Simulation summary

compound & space group & system & method & remark & result \\
\hline
CaRh2Ga3 intermetallic & Cmcm, no. 63 & Rh(3d5/2) photoemission peak & HSE06 & - & Fermi-referenced E_B 305.12 eV \\
molybdenum boride Mo3B2 & P4/mbm, no. 127 & B(1s) photoemission peak, reference: ZrB2, in space group 191 & r²SCAN & - & Fermi-referenced E_B 188.09 eV; shift in binding energy 0.19 eV; initial-state CLS 0.50 eV; final-state contribution to the core-level shift -0.31 eV \\
B1 YP & - & Y(3d5/2) photoemission peak & HSE06 & The crystal has few states at the Fermi level, so the lifted electron may raise that level in the supercell, and the energy with it. In r2SCAN such crystals' lines lay up to 0.8 eV above those with the electron taken out & Fermi-referenced E_B 155.46 eV \\
delta-Pd2Al3 & - & Al(2p3/2) photoemission peak & HSE06 & - & Fermi-referenced E_B 72.95 eV \\
LaBi & Fm-3m & Bi 4f core level, reference: bismuth, in space group 166 & r²SCAN & - & Fermi-referenced E_B 156.05 eV; shift in binding energy -0.95 eV; initial-state CLS -1.15 eV; final-state contribution to the core-level shift 0.20 eV \\
Pd8Al21 & I41/a & Pd 3d core level, reference: palladium, in space group 225 & r²SCAN & - & Fermi-referenced E_B 337.82 eV; shift in binding energy 2.74 eV; initial-state CLS 2.00 eV; final-state contribution to the core-level shift 0.73 eV \\
niobium telluride Nb3Te4 & P63/m, no. 176 & Te(3d) photoemission peak, reference: NiTe2, in space group 164 & r²SCAN & - & Fermi-referenced E_B 572.61 eV; shift in binding energy -0.01 eV; initial-state CLS -0.53 eV; final-state contribution to the core-level shift 0.53 eV \\
TiRh3 intermetallic & Pm-3m, no. 221 & Rh(3d) photoemission peak, reference: rhodium, in space group 225 & r²SCAN & - & Fermi-referenced E_B 306.97 eV; shift in binding energy -0.23 eV; initial-state CLS -0.42 eV; final-state contribution to the core-level shift 0.19 eV \\
strontium niobium vanadium oxide Sr4Nb3VO12 & Im-3m, no. 229 & Sr(3d5/2) photoemission peak & r²SCAN+U & - & Fermi-referenced E_B 135.25 eV \\
C15 NbCr2 & Fd-3m & Cr 2p core level, reference: chromium, in space group 229 & r²SCAN & - & Fermi-referenced E_B 574.05 eV; shift in binding energy -0.21 eV; initial-state CLS -0.18 eV; final-state contribution to the core-level shift -0.03 eV \\
Mo2RuB2 & Pnnm & Ru 3d core level, reference: ruthenium, in space group 194 & r²SCAN & - & Fermi-referenced E_B 280.03 eV; shift in binding energy 0.03 eV; initial-state CLS 0.03 eV; final-state contribution to the core-level shift 0.00 eV \\
FeB-type ZrGe & - & Ge(3d5/2) photoemission peak & HSE06 & - & Fermi-referenced E_B 28.93 eV \\
vanadium nitride V8N & P42/mnm, no. 136 & V(2p) photoemission peak, reference: vanadium, in space group 229 & r²SCAN & - & Fermi-referenced E_B 512.23 eV; shift in binding energy 0.13 eV; initial-state CLS 0.07 eV; final-state contribution to the core-level shift 0.06 eV \\
yuanjiangite (AuSn) & - & Au(4f) photoemission peak, reference: gold, in space group 225 & r²SCAN & - & Fermi-referenced E_B 84.83 eV; shift in binding energy 0.83 eV; initial-state CLS 0.84 eV; final-state contribution to the core-level shift -0.02 eV \\
Ca3Cu8Sn4 intermetallic & P63mc, no. 186 & Ca(2p) photoemission peak, reference: calcium, in space group 225 & r²SCAN & - & Fermi-referenced E_B 345.44 eV; shift in binding energy -0.76 eV; initial-state CLS -1.09 eV; final-state contribution to the core-level shift 0.33 eV \\
PtIn2 & Fm-3m & In 3d core level, reference: indium, in space group 139 & r²SCAN & - & Fermi-referenced E_B 443.76 eV; shift in binding energy -0.14 eV; initial-state CLS -0.24 eV; final-state contribution to the core-level shift 0.10 eV \\